* Hf2MoGa in P4/mmm: r2SCAN plasma frequency 4.34 eV, rms Fermi velocity 5.08 ×10⁵ m/s, resistivity times mean free path 13.8 ×10⁻¹⁶ Ω m², lowest plasma frequency 3.55 eV, highest plasma frequency 4.69 eV, resistivity times mean free path along best axis 11.7 ×10⁻¹⁶ Ω m²
* Sc3Ni2Rh in P4/mmm: r2SCAN plasma frequency 5.31 eV, rms Fermi velocity 5.73 ×10⁵ m/s, resistivity times mean free path 10.4 ×10⁻¹⁶ Ω m², lowest plasma frequency 4.80 eV, highest plasma frequency 6.20 eV, resistivity times mean free path along best axis 8.27 ×10⁻¹⁶ Ω m²
* CaScRh2 in P4/mmm, tetragonal: r2SCAN plasma frequency 5.82 eV, rms Fermi velocity 8.33 ×10⁵ m/s, resistivity times mean free path 12.5 ×10⁻¹⁶ Ω m², lowest plasma frequency 5.57 eV, highest plasma frequency 5.95 eV, resistivity times mean free path along best axis 11.8 ×10⁻¹⁶ Ω m²
* NaYbP2S6 in P-1, triclinic: r2SCAN+rVV10 plasma frequency 0.84 eV, rms Fermi velocity 0.95 ×10⁵ m/s, resistivity times mean free path 150 ×10⁻¹⁶ Ω m², lowest plasma frequency 0.09 eV, highest plasma frequency 1.45 eV, resistivity times mean free path along best axis 56.0 ×10⁻¹⁶ Ω m²